{"compound": "a-O-Hf (33.3 at.% Hf, balance O)", "system": "vanadium replacing hafnium", "method": "HSE06 hybrid DFT", "remark": "this method missed its lab check; a learned potential made the glass; often inside a band", "standard deviation of the vertical -1 → -2 trap level above the valence band edge, taken over sites [eV]": 0.27}
{"compound": "Ge", "space_group": "I4/mmm", "method": "r2SCAN meta-GGA", "average partial charge on germanium by Bader partitioning [e]": 0.00}
{"compound": "BaF6SrV", "space_group": "P-31c", "method": "r2SCAN+U", "average partial charge on barium by Bader partitioning [e]": 1.75, "average partial charge on strontium by Bader partitioning [e]": 1.71, "average partial charge on vanadium by Bader partitioning [e]": 1.61, "average partial charge on fluorine by Bader partitioning [e]": -0.84}
{"compound": "HoPdSn", "space_group": "P-62m", "method": "r2SCAN meta-GGA", "imaginary dielectric function ε2 (interband only) at 3 eV": 17, "imaginary dielectric function ε2 (interband only) at 5 eV": 7.3}
{"compound": "Pd9Pt3Sr", "space_group": "C2/m", "method": "r2SCAN meta-GGA", "average partial charge on strontium by Bader partitioning [e]": 1.46, "average partial charge on palladium by Bader partitioning [e]": -0.05, "average partial charge on platinum by Bader partitioning [e]": -0.32}
{"compound": "HgZn3Se4", "space_group": "Pmn21", "system": "(110) surface, ending in HgSe over ZnSe", "method": "r2SCAN+rVV10", "E_surf [J m⁻²]": 0.43}
{"compound": "Cu2Ga2TeSe3", "space_group": "C2", "system": "electrons", "method": "r2SCAN with spin–orbit coupling", "remark": "The undoped crystal's own electrons and holes change the coefficient by 10 μV/K or more up to 10¹⁸ per cm³ at 900 K, and the second set's often at heavier doping and lower temperature too. Those values hang on the gap, and on giving electrons and holes the same relaxation time. r2SCAN usually makes a gap too narrow. HSE06 gives these bands a gap of 1.22 eV", "maximum power factor divided by relaxation time at 300 K [×10¹⁰ W/(m K² s)]": 1.0, "maximum power factor divided by relaxation time at 600 K [×10¹⁰ W/(m K² s)]": 3.5, "maximum power factor divided by relaxation time at 900 K [×10¹⁰ W/(m K² s)]": 11}
{"compound": "manganese chromate", "space_group": "P2_1/c", "method": "r2SCAN+U", "heat of formation [eV per atom]": -1.87}
{"compound": "PtS2Se4Ta2", "space_group": "C2/m", "method": "r2SCAN+rVV10", "stiffness matrix element C44 [GPa]": 16.2, "stiffness matrix element C55 [GPa]": 18.8, "stiffness matrix element C66 [GPa]": 10.1, "stiffness matrix element C15 [GPa]": 2.2, "stiffness matrix element C25 [GPa]": 4.1, "stiffness matrix element C35 [GPa]": 24.1}
{"compound": "MgRb6S4", "space_group": "P6_3mc", "method": "r2SCAN+rVV10", "EFG tensor eigenvalue Vzz for Mg [×10²¹ V/m²]": 0.048, "EFG asymmetry parameter η at the Mg site": 0.00, "abs(CQ) for Mg [MHz]": 0.230, "maximum magnesium nuclear quadrupole resonance (NQR) frequency [MHz]": 0.069}
{"compound": "Ca2Ta2O7(100)/rhombohedral LaAlO3(01-12), fit 3", "method": "r2SCAN+rVV10", "shortest nearest-neighbour distance across the interface [Å]": 1.86}
{"compound": "RbLuS2(0001)/CuGaSe2(101)", "method": "r2SCAN+rVV10", "work of interfacial separation [J m⁻²]": 0.276, "shortest nearest-neighbour distance across the interface [Å]": 3.38, "interface dipole barrier [eV]": -2.59}